{"compound": "ScMgYS4", "space_group": "Imma", "method": "DFT-r2SCAN", "electron Frohlich coupling": 1.47, "electron polaron binding [meV]": 66, "electron polaron mass [m_e]": 0.73, "hole Frohlich coupling": 2.02, "hole polaron binding [meV]": 92, "hole polaron mass [m_e]": 1.5}
{"compound": "SnHfS3", "space_group": "Pnma", "method": "r2SCAN+rVV10 and r2SCAN", "electron Frohlich coupling": 1.95, "electron polaron binding [meV]": 54, "electron polaron mass [m_e]": 1.4, "hole Frohlich coupling": 1.42, "hole polaron binding [meV]": 41, "hole polaron mass [m_e]": 0.81}
{"compound": "AlInZnSe4", "space_group": "I-4", "method": "r2SCAN+rVV10 and r2SCAN", "electron Frohlich coupling": 0.522, "electron polaron binding [meV]": 15, "electron polaron mass [m_e]": 0.20, "hole Frohlich coupling": 1.01, "hole polaron binding [meV]": 29}
{"compound": "inverse perovskite Ba3SiO", "method": "r2SCAN+rVV10 and r2SCAN", "electron Frohlich coupling": 0.637, "electron polaron binding [meV]": 18, "electron polaron mass [m_e]": 0.44}
{"compound": "Mg3CaO4", "space_group": "Pmmm", "method": "DFT-r2SCAN", "electron Frohlich coupling": 2.08, "electron polaron binding [meV]": 156, "electron polaron mass [m_e]": 0.54, "hole Frohlich coupling": 4.57, "hole polaron binding [meV]": 354, "hole polaron mass [m_e]": 7.8}
{"compound": "corundum-type Ta2Mg4O9", "method": "DFT-r2SCAN", "electron Frohlich coupling": 2.95, "electron polaron binding [meV]": 257, "electron polaron mass [m_e]": 2.6, "mean longitudinal polar phonon [meV]": 84}
{"compound": "lanthanum fluoride molybdate (LaMoO4F)", "space_group": "C2/m", "method": "DFT-r2SCAN", "electron Frohlich coupling": 4.64, "electron polaron binding [meV]": 250, "electron polaron mass [m_e]": 5.2, "hole Frohlich coupling": 13.2, "mean longitudinal polar phonon [meV]": 50}
{"compound": "Ca3(BO3)2", "space_group": "R-3c", "method": "DFT-r2SCAN", "electron Frohlich coupling": 2.60, "electron polaron binding [meV]": 170, "electron polaron mass [m_e]": 0.93, "hole Frohlich coupling": 5.43, "hole polaron binding [meV]": 352, "mean longitudinal polar phonon [meV]": 62}
{"compound": "lithium hexafluoroaluminate (Li3AlF6)", "space_group": "Pna2_1", "method": "DFT-r2SCAN", "electron Frohlich coupling": 4.46, "electron polaron binding [meV]": 339, "electron polaron mass [m_e]": 2.1, "hole Frohlich coupling": 12.9, "mean longitudinal polar phonon [meV]": 71}
{"compound": "CsSiP2O7F", "space_group": "P2_1", "method": "DFT-r2SCAN", "electron Frohlich coupling": 3.41, "electron polaron binding [meV]": 180, "electron polaron mass [m_e]": 1.1, "hole Frohlich coupling": 14.2, "mean longitudinal polar phonon [meV]": 50}
{"compound": "cesium tetrathiotungstate (Cs2WS4)", "space_group": "Pnma", "method": "r2SCAN+rVV10 and r2SCAN", "electron Frohlich coupling": 3.81, "electron polaron binding [meV]": 63, "electron polaron mass [m_e]": 3.3, "hole Frohlich coupling": 4.84, "hole polaron binding [meV]": 81, "mean longitudinal polar phonon [meV]": 16}
{"compound": "Ag2KPS4", "space_group": "I-42m", "method": "DFT-r2SCAN", "electron Frohlich coupling": 1.10, "electron polaron binding [meV]": 25, "electron polaron mass [m_e]": 0.31, "hole Frohlich coupling": 1.63, "hole polaron binding [meV]": 37, "hole polaron mass [m_e]": 0.78}
{"compound": "TlSmMo2O8", "space_group": "P4/nnc", "method": "DFT-r2SCAN", "electron Frohlich coupling": 4.60, "electron polaron binding [meV]": 165, "electron polaron mass [m_e]": 4.1, "hole Frohlich coupling": 6.36, "mean longitudinal polar phonon [meV]": 34}
{"compound": "PtCa6O8", "space_group": "Fm-3m", "method": "DFT-r2SCAN", "electron Frohlich coupling": 2.43, "electron polaron binding [meV]": 154, "electron polaron mass [m_e]": 1.3, "hole Frohlich coupling": 4.77, "hole polaron binding [meV]": 313, "mean longitudinal polar phonon [meV]": 61}
{"compound": "cesium hexafluorosilicate (Cs2SiF6)", "space_group": "Fm-3m", "method": "DFT-r2SCAN", "electron Frohlich coupling": 5.21, "electron polaron binding [meV]": 157, "electron polaron mass [m_e]": 2.3, "hole Frohlich coupling": 45.0, "mean longitudinal polar phonon [meV]": 28}
{"compound": "tetragonal indium sulfide", "method": "DFT-r2SCAN", "electron Frohlich coupling": 0.663, "electron polaron binding [meV]": 24, "electron polaron mass [m_e]": 0.21}
{"compound": "potassium beryllium phosphate (KBePO4)", "space_group": "Pna2_1", "method": "DFT-r2SCAN", "electron Frohlich coupling": 3.35, "electron polaron binding [meV]": 201, "electron polaron mass [m_e]": 1.2, "hole Frohlich coupling": 8.61, "mean longitudinal polar phonon [meV]": 57}
{"compound": "GaCu2BSe4", "space_group": "I-4", "method": "DFT-r2SCAN", "electron Frohlich coupling": 0.152, "electron polaron binding [meV]": 4.9, "electron polaron mass [m_e]": 0.14, "hole Frohlich coupling": 0.356, "hole polaron binding [meV]": 12, "mean longitudinal polar phonon [meV]": 33}
{"compound": "LaAsO3", "space_group": "P21/c", "method": "DFT-r2SCAN", "electron Frohlich coupling": 3.63, "electron polaron binding [meV]": 208, "hole Frohlich coupling": 5.18, "hole polaron binding [meV]": 310, "mean longitudinal polar phonon [meV]": 54}
{"compound": "Ca4As2Se", "space_group": "Fd-3m", "method": "r2SCAN+rVV10 and r2SCAN", "electron Frohlich coupling": 1.20, "electron polaron binding [meV]": 35, "electron polaron mass [m_e]": 0.50, "mean longitudinal polar phonon [meV]": 28}
{"compound": "6H-zinc sulfide", "space_group": "P6_3mc", "method": "DFT-r2SCAN", "electron Frohlich coupling": 0.531, "electron polaron binding [meV]": 23, "electron polaron mass [m_e]": 0.22, "hole Frohlich coupling": 1.11, "hole polaron binding [meV]": 48, "hole polaron mass [m_e]": 1.2}
{"compound": "Bi2HoO4Cl", "space_group": "P4/mmm", "method": "DFT-r2SCAN", "electron Frohlich coupling": 1.46, "electron polaron binding [meV]": 70, "electron polaron mass [m_e]": 0.37, "hole Frohlich coupling": 2.89, "hole polaron binding [meV]": 143, "hole polaron mass [m_e]": 2.0}
{"compound": "cesium chlorate (CsClO3)", "space_group": "R3m", "method": "DFT-r2SCAN", "electron Frohlich coupling": 7.04, "hole Frohlich coupling": 10.8, "mean longitudinal polar phonon [meV]": 24}
{"compound": "yttrium oxycarbonate (Y2O2(CO3))", "space_group": "Cmcm", "method": "DFT-r2SCAN", "electron Frohlich coupling": 3.28, "electron polaron binding [meV]": 225, "electron polaron mass [m_e]": 2.3, "hole Frohlich coupling": 4.09, "hole polaron binding [meV]": 278, "hole polaron mass [m_e]": 4.6}